Formula, Space group, System, Method, Remark, Result, lab value
FeSn2-based alloy with site fractions of 4/8 Cu on the Fe sublattice and 8/16 Pb on the Sn sublattice, -, -, r2SCAN meta-GGA, it fails the test of stability, relative formation volume ΔVf/V_elements -7.47 %; formation enthalpy 0.150 eV/atom; E(compound) − E(competing phases) 0.17 eV/atom, -
CuInO, No. 143, -, "PET-MAD, harmonic, at constant volume, on a structure that the potential relaxed and DFT didn't", -, MLIP harmonic CV(298 K) 65.1 J/(mol K), -
CoSc2O, No. 166, -, PBEsol+DMFT, -, Sommerfeld coefficient γ 8.536 mJ/(mol K²), -
Mg2PtSn2, No. 2, -, r2SCAN meta-GGA, -, hull distance 81 meV per atom; cohesive energy of the solid 3.56 eV/atom; electronic density of states at the Fermi level N(EF) 0.35 per eV per atom; unrenormalised electronic heat capacity coefficient 4.15 mJ/(mol K²); D_calc 7.26 g/cc; E_form (SOC) -0.426 eV/atom, -
TiNiBe4, No. 216, -, r2SCAN meta-GGA, -, hull distance 86 meV per atom; cohesive energy of the solid 4.35 eV/atom; electronic density of states at the Fermi level N(EF) 0.07 per eV per atom; unrenormalised electronic heat capacity coefficient 1.02 mJ/(mol K²); D_calc 4.10 g/cc, -
V3Cr3Ga2, No. 155, -, r2SCAN meta-GGA, -, hull distance 42 meV per atom; cohesive energy of the solid 3.91 eV/atom; electronic density of states at the Fermi level N(EF) 0.45 per eV per atom; unrenormalised electronic heat capacity coefficient 8.48 mJ/(mol K²); D_calc 6.68 g/cc, -
Ag2SnSb, No. 12, -, r2SCAN meta-GGA, -, hull distance 155 meV per atom; cohesive energy of the solid 2.74 eV/atom; electronic density of states at the Fermi level N(EF) 0.31 per eV per atom; unrenormalised electronic heat capacity coefficient 2.96 mJ/(mol K²); D_calc 8.29 g/cc; E_form (SOC) 0.148 eV/atom, -
LaCoSi, No. 129, -, PBEsol+DMFT, -, Sommerfeld coefficient γ 12.258 mJ/(mol K²), -
YSc15Zr4, P4/mmm, -, r2SCAN meta-GGA, -, hull distance 81 meV per atom; cohesive energy of the solid 4.29 eV/atom; electronic density of states at the Fermi level N(EF) 0.93 per eV per atom; unrenormalised electronic heat capacity coefficient 44.0 mJ/(mol K²); D_calc 3.76 g/cc, -
ScPd2Ge3, No. 139, -, r2SCAN meta-GGA, -, hull distance 128 meV per atom; cohesive energy of the solid 4.48 eV/atom; electronic density of states at the Fermi level N(EF) 0.44 per eV per atom; unrenormalised electronic heat capacity coefficient 6.24 mJ/(mol K²); D_calc 7.44 g/cc, -
SiSe2, No. 122, -, DFT (PBEsol), -, lowest q = 0 optical phonon frequency ν_opt (minus sign if imaginary) 64.79 cm^-1; directionally averaged linear coefficient of thermal expansion (CTE) at 300 K 11.03 ppm/K; overall Grueneisen parameter (T = 300 K) 0.495; Cp (300 K) 67.02 J/(mol K); third-law entropy at 298.15 K 99.75 J/(mol K), SiSe2 (phase not stated): standard entropy = 94.2 J/(mol K) (298 K)
CeAg2Si2, I4/mmm, -, r2SCAN meta-GGA, -, hull distance 0.0 meV per atom; cohesive energy of the solid 4.26 eV/atom; electronic density of states at the Fermi level N(EF) 0.28 per eV per atom; unrenormalised electronic heat capacity coefficient 3.35 mJ/(mol K²); D_calc 7.10 g/cc, -
V2ZnN (11-20) surface, No. 166, 4.3 Å film, PBEsol+DMFT, -, Sommerfeld coefficient γ 8.340 mJ/(mol K²), -
kanonaite (MnAlSiO5), -, -, r²SCAN+U, -, heat capacity Cv at 50 K 8.8 J/(mol K); heat capacity Cv at 100 K 38.4 J/(mol K); heat capacity Cv at 200 K 92.8 J/(mol K); heat capacity Cv at 298 K 128.8 J/(mol K); heat capacity Cv at 600 K 174.4 J/(mol K); heat capacity Cv at 1000 K 189.6 J/(mol K), -
NiPd3Si8, No. 221, -, DFT (PBEsol), -, directionally averaged linear coefficient of thermal expansion (CTE) at 300 K 9.658 ppm/K; overall Grueneisen parameter (T = 300 K) 1.720; Cp (300 K) 274.0 J/(mol K); third-law entropy at 298.15 K 320.8 J/(mol K), -
CuAlO2, No. 122, -, r2SCAN meta-GGA, -, hull distance 205 meV per atom; cohesive energy of the solid 5.37 eV/atom; electronic density of states at the Fermi level N(EF) 0.03 per eV per atom; unrenormalised electronic heat capacity coefficient 0.32 mJ/(mol K²); D_calc 4.66 g/cc, "CuAlO2 (rhombohedral, R-3m): density = 5.104 g/cm³ (X-ray)"
MgTi2O4, Cmcm, -, PBEsol+DMFT, -, Sommerfeld coefficient γ 9.037 mJ/(mol K²), -
MgCd2ZnSe4, I-4, -, first-order quasi-harmonic phonons in HSE06 (with r²SCAN's k-mesh correction), -, mean linear thermal expansivity αV/3 at 300 K from HSE06 6.5 ppm/K; mean linear thermal expansion coefficient from 300 to 1000 K calculated with HSE06 7.0 ppm/K; mode-averaged Gruneisen parameter ⟨γ⟩ from HSE06 at T = 300 K 0.69; (∂P/∂T)_V at 300 K (HSE06) 1.01 MPa/K; B_Reuss at 300 K from HSE06 51.2 GPa; constant-pressure heat capacity Cp at 300 K (HSE06) 190.4 J/(mol K), -
Sc2TiN3, No. 139, -, "PET-MAD corrected by r²SCAN, by thermodynamic integration", -, heat of fusion by a potential corrected by DFT 326.4 kJ/mol; solid-to-liquid volume change predicted by a DFT-corrected ML potential 24.7 %; melting point 3297 K, -
Mg3Ta2O8, No. 64, -, r2SCAN meta-GGA, -, heat capacity Cv at 50 K 31 J/(mol K); heat capacity Cv at 100 K 90 J/(mol K); heat capacity Cv at 200 K 187 J/(mol K); heat capacity Cv at 298 K 239 J/(mol K); heat capacity Cv at 600 K 296 J/(mol K); heat capacity Cv at 1000 K 313 J/(mol K), -
Sr2Ni3IrSn4, No. 115, -, r2SCAN meta-GGA, -, hull distance 31 meV per atom; cohesive energy of the solid 4.20 eV/atom; electronic density of states at the Fermi level N(EF) 0.46 per eV per atom; unrenormalised electronic heat capacity coefficient 10.9 mJ/(mol K²); D_calc 8.04 g/cc; E_form (SOC) -0.421 eV/atom, -
Ca4Ag3Bi, No. 166, -, r2SCAN meta-GGA, -, hull distance 65 meV per atom; cohesive energy of the solid 2.88 eV/atom; electronic density of states at the Fermi level N(EF) 0.39 per eV per atom; unrenormalised electronic heat capacity coefficient 7.44 mJ/(mol K²); D_calc 5.38 g/cc; E_form (SOC) -0.473 eV/atom, -
HfMnGe, No. 62, -, r2SCAN meta-GGA, -, hull distance 9 meV per atom; cohesive energy of the solid 5.11 eV/atom; electronic density of states at the Fermi level N(EF) 0.26 per eV per atom; unrenormalised electronic heat capacity coefficient 1.83 mJ/(mol K²); D_calc 10.27 g/cc; E_form (SOC) -0.623 eV/atom, -
PuPd2GeSi, I4mm, -, r2SCAN meta-GGA, -, hull distance 0.0 meV per atom; cohesive energy of the solid 4.77 eV/atom; electronic density of states at the Fermi level N(EF) 0.85 per eV per atom; unrenormalised electronic heat capacity coefficient 9.95 mJ/(mol K²); D_calc 10.33 g/cc; E_form (SOC) -0.764 eV/atom, -
V2Pd, No. 129, -, r2SCAN meta-GGA, -, hull distance 1 meV per atom; cohesive energy of the solid 4.68 eV/atom; electronic density of states at the Fermi level N(EF) 0.78 per eV per atom; unrenormalised electronic heat capacity coefficient 5.52 mJ/(mol K²); D_calc 8.29 g/cc, -
La2Ni2ZnGa3, No. 65, -, r2SCAN meta-GGA, -, hull distance 7 meV per atom; cohesive energy of the solid 4.00 eV/atom; electronic density of states at the Fermi level N(EF) 0.68 per eV per atom; unrenormalised electronic heat capacity coefficient 12.88 mJ/(mol K²); D_calc 7.06 g/cc, -
Mo4MnSiB2, No. 140, -, r2SCAN meta-GGA, -, hull distance 0.0 meV per atom; cohesive energy of the solid 5.81 eV/atom; electronic density of states at the Fermi level N(EF) 0.53 per eV per atom; unrenormalised electronic heat capacity coefficient 10.00 mJ/(mol K²); D_calc 8.37 g/cc, -
Ni3Pt, No. 63, -, r2SCAN meta-GGA, -, hull distance 76 meV per atom; cohesive energy of the solid 4.92 eV/atom; electronic density of states at the Fermi level N(EF) 1.11 per eV per atom; unrenormalised electronic heat capacity coefficient 10.44 mJ/(mol K²); D_calc 12.87 g/cc; E_form (SOC) -0.013 eV/atom, -
PdCd6, No. 63, temperature: 300, "self-consistent phonons (a learned potential corrected by r²SCAN, on DFT's structure as the potential relaxed it when warm)", -, "lattice vibrational entropy at T = 300 K (SCPH, ML force field corrected to r2SCAN) 338.8 J/(mol K); lattice anharmonicity σ at 300 K (SCPH with an r²SCAN-corrected force field, zero-point effects omitted) 0.35", -
Cs2Cu3InF12, No. 12, -, r2SCAN meta-GGA, -, hull distance 0.0 meV per atom; cohesive energy of the solid 3.80 eV/atom; electronic density of states at the Fermi level N(EF) 0.08 per eV per atom; unrenormalised electronic heat capacity coefficient 3.6 mJ/(mol K²); D_calc 4.67 g/cc, -
amorphous Zr62Ni38, -, -, r2SCAN meta-GGA, a learned potential made the glass, density of states N(EF) 0.93 per eV per atom; bare band specific-heat coefficient γb 2.6 ×10⁻⁴ k_B/K per atom, -
Ca3Rh6Si5, No. 59, -, r2SCAN meta-GGA, -, hull distance 69 meV per atom; cohesive energy of the solid 5.37 eV/atom; electronic density of states at the Fermi level N(EF) 0.32 per eV per atom; unrenormalised electronic heat capacity coefficient 10.5 mJ/(mol K²); D_calc 6.11 g/cc, -